compound, space group, theory, result
Hf2GeSiO8, C2, PBEsol, cell volume V (24 atoms) 570.7 Å³
rhombohedral PaLaS4, R-3m, r2SCAN, "cell volume V (hexagonal axes, Z = 3) 436.9 Å³; volume per atom 24.27 Å³"
hexagonal AlNb6SiC4, P-6m2, PBEsol, cell volume V (12 atoms) 155.4 Å³
trigonal TiNbTa4C3, P3m1, r²SCAN+SOC, cell volume V 123.4 Å³; number of formula units Z 1
Sc3CuIn2, P4/mmm, PBEsol, cell volume V (Z = 1) 119.7 Å³; volume per atom 19.95 Å³
monoclinic Hf4Se5S, C2/m, r2SCAN, cell volume V 443.2 Å³; number of formula units Z 2
orthorhombic Ni2CoV, Cmcm, r2SCAN, cell volume V 174.2 Å³; number of atoms in the cell 16
tetragonal YLiS2, I41/amd, OFR2, cell volume V 318.3 Å³; number of atoms in the cell 16
cubic IrNaK2H6, Fm-3m, SevenNet-l3i5 (machine-learned potential), cell volume V 533.5 Å³; number of atoms in the cell 40; volume per atom 13.34 Å³
Cs2Ag2TiS4, P42/mcm, r²SCANh, cell volume V (18 atoms) 507.4 Å³; volume per atom 28.19 Å³
antiperovskite SnCa3O, -, PBEsol, cell volume V 109.4 Å³; number of atoms in the cell 5
rhombohedral GeAs2Te4, R-3m, rev-vdW-DF2, "cell volume V (hexagonal axes, Z = 3) 583.7 Å³"
tetragonal Al5Cu3NiIr, P4mm, r2SCAN, cell volume V 127.8 Å³; number of formula units Z 1
tetragonal CeC2, I4/mmm, vdW-DF2, cell volume V 102.0 Å³; number of formula units Z 2; volume per atom 17.00 Å³
orthorhombic Rh2Re, Immm, HSE06, cell volume V (Z = 2) 82.18 Å³
MgRuGa, Amm2, r2SCAN, cell volume V (12 atoms) 177.2 Å³
niccolite (NiAs), -, PBEsol, cell volume V (Z = 2) 55.54 Å³; volume per atom 13.89 Å³
tetragonal MgSr5P2F, I4/mcm, r2SCAN, cell volume V 1102 Å³; number of formula units Z 4
orthorhombic ordered Sn0.25Ge0.75O2, Cmmm, rigid-ion Morse (force field), cell volume V (24 atoms) 240.2 Å³
Mn2Ir4CuGa, R-3m, r2SCAN, cell volume V (hexagonal axes) 324.0 Å³; number of atoms in the cell 24
Li4Ca2MgSi2N6, C2/m, r2SCAN, cell volume V 320.4 Å³; number of formula units Z 2
orthorhombic NiWB2, Amm2, r2SCAN, cell volume V 74.32 Å³; number of atoms in the cell 8
cubic Ir7Rh, Fm-3m, LDA, cell volume V 437.9 Å³; number of atoms in the cell 32
orthorhombic ScGe2, Cmcm, HSE06, cell volume V 219.1 Å³; number of atoms in the cell 12; volume per atom 18.26 Å³